| formula | symmetry | theory | bulk elastic modulus [GPa] |
|---|---|---|---|
| Cu3NiZr4 | P4/mmm | PET-OMat-S (machine-learned potential) | 119 |
| CuS3Ta | P2_1/m | r²SCAN+rVV10 | 42 |